Computed values

MnIn17Al18P36 (Pm) was studied in GGA-PBEsol, where its volume of the conventional unit cell equals 1625 Å³, its number of formula units Z equals 1 and its volume per atom equals 22.57 Å³.